First-principles data

r2SCAN+rVV10 predicts that Hg4O4Si in P-1 has an atomic volume of 17.2 Å^3/atom. r²SCAN gives Ni4Sr3Zn2 in C2/m an atomic volume of 20.5 Å^3/atom. r2SCAN+rVV10 predicts that GeCl2 (germanium dichloride) in C2/c has an atomic volume of 26.3 Å^3/atom. PBEsol gives Ga2Rh2Sn in P-3m1 an atomic volume of 16.8 Å^3/atom. r²SCAN predicts that Na4TiO4 (sodium orthotitanate) in Cmcm has an atomic volume of 13.9 Å^3/atom. r²SCAN predicts that In3La3Y2 in Immm has an atomic volume of 31.7 Å^3/atom. PBEsol gives AlGa2P2Sb in P3m1 (at 1.5 GPa) an atomic volume of 22.4 Å^3/atom. r2SCAN+rVV10 gives Bi3InMnSc in C2/m an atomic volume of 27.9 Å^3/atom. HSE06 predicts that Ba3Fe2Se9Sr in P3m1 (remark: not the ground state) has an atomic volume of 29.6 Å^3/atom. HSE12s gives SrInN in P4/nmm an atomic volume of 20.7 Å^3/atom. PBEsol gives GeMgMn2O6 in R3 an atomic volume of 9.8 Å^3/atom. r2SCAN+rVV10 predicts that BaI6Sr2 in C2/m has an atomic volume of 47.3 Å^3/atom.